Q: What does r2SCAN give for Li₂ZnGe in No. 194?
A: The imaginary dielectric function ε2 (interband only) at 3 eV is 25 and the imaginary dielectric function ε2 (interband only) at 5 eV is 7.2.

Q: What does r2SCAN+rVV10 give for BaZnAs₂ in No. 63?
A: The imaginary dielectric function ε2 (interband only) at 3 eV is 12 and the imaginary dielectric function ε2 (interband only) at 5 eV is 9.2.

Task: estimate the r2SCAN result for Rh6In5Al in Cmmm.
Answer: imaginary dielectric function ε2 (interband only) at 3 eV 12 and imaginary dielectric function ε2 (interband only) at 5 eV 7.9

Q: What does r2SCAN+rVV10 give for Sr₂IrN in No. 122?
A: The imaginary dielectric function ε2 (interband only) at 0.5 eV is 16, the imaginary dielectric function ε2 (interband only) at 0.75 eV is 19, the imaginary dielectric function ε2 (interband only) at 1 eV is 14, the imaginary dielectric function ε2 (interband only) at 1.25 eV is 16, the imaginary dielectric function ε2 (interband only) at 1.5 eV is 7.9 and the imaginary dielectric function ε2 (interband only) at 2 eV is 7.3.

Task: estimate the r2SCAN result for AgAu₁₅In₄ in No. 123.
Answer: imaginary dielectric function ε2 (interband only) at 3 eV 6.6 and imaginary dielectric function ε2 (interband only) at 5 eV 4.8

Task: estimate the r2SCAN result for ScNiRuZn in No. 47.
Answer: imaginary dielectric function ε2 (interband only) at 0.5 eV 26, imaginary dielectric function ε2 (interband only) at 0.75 eV 33, imaginary dielectric function ε2 (interband only) at 1 eV 25, imaginary dielectric function ε2 (interband only) at 1.25 eV 22, imaginary dielectric function ε2 (interband only) at 1.5 eV 29 and imaginary dielectric function ε2 (interband only) at 2 eV 24

Task: estimate the r2SCAN result for In₁₀GaSn₄ in No. 87.
Answer: imaginary dielectric function ε2 (interband only) at 0.5 eV 122, imaginary dielectric function ε2 (interband only) at 0.75 eV 103, imaginary dielectric function ε2 (interband only) at 1 eV 73, imaginary dielectric function ε2 (interband only) at 1.25 eV 49, imaginary dielectric function ε2 (interband only) at 1.5 eV 32 and imaginary dielectric function ε2 (interband only) at 2 eV 19

Q: What does r2SCAN give for ZrZnIn in No. 194?
A: The imaginary dielectric function ε2 (interband only) at 3 eV is 17 and the imaginary dielectric function ε2 (interband only) at 5 eV is 11.

Q: What does r2SCAN give for Sr₂Ga₇Si in No. 115?
A: The imaginary dielectric function ε2 (interband only) at 0.5 eV is 41, the imaginary dielectric function ε2 (interband only) at 0.75 eV is 26, the imaginary dielectric function ε2 (interband only) at 1 eV is 20, the imaginary dielectric function ε2 (interband only) at 1.25 eV is 25, the imaginary dielectric function ε2 (interband only) at 1.5 eV is 24 and the imaginary dielectric function ε2 (interband only) at 2 eV is 26.

Task: estimate the r2SCAN result for LaGa4 in Imma.
Answer: imaginary dielectric function ε2 (interband only) at 3 eV 13 and imaginary dielectric function ε2 (interband only) at 5 eV 7.6

Q: What does r2SCAN give for BaLa₂ScO₅ in No. 71?
A: The imaginary dielectric function ε2 (interband only) at 0.5 eV is 7.1, the imaginary dielectric function ε2 (interband only) at 0.75 eV is 10, the imaginary dielectric function ε2 (interband only) at 1 eV is 7.9, the imaginary dielectric function ε2 (interband only) at 1.25 eV is 3.4, the imaginary dielectric function ε2 (interband only) at 1.5 eV is 2.1 and the imaginary dielectric function ε2 (interband only) at 2 eV is 1.7.

Q: What does r2SCAN give for CoPtZnAl in No. 216?
A: The imaginary dielectric function ε2 (interband only) at 3 eV is 8.8 and the imaginary dielectric function ε2 (interband only) at 5 eV is 7.0.

Q: What does r2SCAN give for Ca₃PdAl₃Si₂ in No. 189?
A: The imaginary dielectric function ε2 (interband only) at 0.5 eV is 8.0, the imaginary dielectric function ε2 (interband only) at 0.75 eV is 7.0, the imaginary dielectric function ε2 (interband only) at 1 eV is 19, the imaginary dielectric function ε2 (interband only) at 1.25 eV is 32, the imaginary dielectric function ε2 (interband only) at 1.5 eV is 25 and the imaginary dielectric function ε2 (interband only) at 2 eV is 23.

Q: What does r2SCAN give for Ir₂InGa in No. 123?
A: The imaginary dielectric function ε2 (interband only) at 0.5 eV is 32, the imaginary dielectric function ε2 (interband only) at 0.75 eV is 19, the imaginary dielectric function ε2 (interband only) at 1 eV is 14, the imaginary dielectric function ε2 (interband only) at 1.25 eV is 11, the imaginary dielectric function ε2 (interband only) at 1.5 eV is 10 and the imaginary dielectric function ε2 (interband only) at 2 eV is 11.

Task: estimate the r2SCAN result for V₄WFe₅ in No. 123.
Answer: imaginary dielectric function ε2 (interband only) at 0.5 eV 67, imaginary dielectric function ε2 (interband only) at 0.75 eV 38, imaginary dielectric function ε2 (interband only) at 1 eV 30, imaginary dielectric function ε2 (interband only) at 1.25 eV 31, imaginary dielectric function ε2 (interband only) at 1.5 eV 28 and imaginary dielectric function ε2 (interband only) at 2 eV 17

Task: estimate the r2SCAN result for LiLa2Ge4Si2 in Cmmm.
Answer: imaginary dielectric function ε2 (interband only) at 3 eV 13 and imaginary dielectric function ε2 (interband only) at 5 eV 7.7

Task: estimate the r2SCAN result for Y₂ZrIr₂In₃ in No. 38.
Answer: imaginary dielectric function ε2 (interband only) at 0.5 eV 89, imaginary dielectric function ε2 (interband only) at 0.75 eV 60, imaginary dielectric function ε2 (interband only) at 1 eV 41, imaginary dielectric function ε2 (interband only) at 1.25 eV 34, imaginary dielectric function ε2 (interband only) at 1.5 eV 26 and imaginary dielectric function ε2 (interband only) at 2 eV 21

Task: estimate the r2SCAN result for Y3Ir2Ga9 in Immm.
Answer: imaginary dielectric function ε2 (interband only) at 3 eV 19 and imaginary dielectric function ε2 (interband only) at 5 eV 11

Q: What does r2SCAN give for Pd₅AgAl₆ in No. 10?
A: The imaginary dielectric function ε2 (interband only) at 3 eV is 11 and the imaginary dielectric function ε2 (interband only) at 5 eV is 5.5.

Task: estimate the r2SCAN result for MgRh₅Zn₆ in No. 71.
Answer: imaginary dielectric function ε2 (interband only) at 3 eV 9.5 and imaginary dielectric function ε2 (interband only) at 5 eV 8.8

Q: What does r2SCAN give for Ta₄Sb in No. 87?
A: The imaginary dielectric function ε2 (interband only) at 0.5 eV is 88, the imaginary dielectric function ε2 (interband only) at 0.75 eV is 50, the imaginary dielectric function ε2 (interband only) at 1 eV is 39, the imaginary dielectric function ε2 (interband only) at 1.25 eV is 33, the imaginary dielectric function ε2 (interband only) at 1.5 eV is 29 and the imaginary dielectric function ε2 (interband only) at 2 eV is 22.

Task: estimate the r2SCAN result for Ca3Pd2Au2 in C2/m.
Answer: imaginary dielectric function ε2 (interband only) at 0.5 eV 51, imaginary dielectric function ε2 (interband only) at 0.75 eV 21, imaginary dielectric function ε2 (interband only) at 1 eV 26, imaginary dielectric function ε2 (interband only) at 1.25 eV 21, imaginary dielectric function ε2 (interband only) at 1.5 eV 15 and imaginary dielectric function ε2 (interband only) at 2 eV 8.0

Q: What does r2SCAN give for WFe₄Pd in No. 216?
A: The imaginary dielectric function ε2 (interband only) at 3 eV is 21 and the imaginary dielectric function ε2 (interband only) at 5 eV is 11.

Task: estimate the r2SCAN result for Ca₅Au₂Zn in No. 140.
Answer: imaginary dielectric function ε2 (interband only) at 3 eV 1.5 and imaginary dielectric function ε2 (interband only) at 5 eV 3.9